1. Li3Ni2Ga3O8 in R-3m: DFT (r2SCAN) unit cell volume (hexagonal axes) 424.8 Å³, number of formula units Z 3, volume per atom 8.850 Å³
2. B2 MoW: MS2 unit cell volume 31.10 Å³, number of formula units Z 1